First-principles data

DFT-r2SCAN run on Mn2TiGe (Fm-3m, no. 225) finished: D_calc = 6.83 g/cm³, E_hull (compound itself excluded from the hull) = 160 meV per atom, atomization energy per atom = 4.03 eV/atom, electronic DOS g(EF) = 0.56 per eV per atom
DFT-HSE06 run on spinel CdSc2Se4(110), top layer a half-occupied layer of Sc, then Se, from the bulk band edges finished: surface ionization potential = 5.48 eV